Simulation summary

6H silicon carbide (0001)B on top of P63/mmc tungsten disulfide (0001) by r2SCAN+rVV10 → ideal work of separation (W_sep) 0.59 J/m², shortest interatomic distance across the interface 2.30 angstrom, interface dipole (ID) 0.48 eV
Ti6CoPd (No. 200) by DFT (LDA) → formation energy -0.3 eV per atom
Rh2GeAs (No. 31) by DFT-r2SCAN → ρλ figure of merit along the worst transport axis 61.4 ×10⁻¹⁶ Ω m²
Zn3CoAl8O16 (P-4m2) by r2SCAN+U → CBM effective mass 0.42 m₀